Computed values

At the DD-RSH-CAM level, β-magnesium sulfate shows a computed DD-RSH-CAM direct–fundamental gap difference Eg,dir − Eg of 0.06 eV.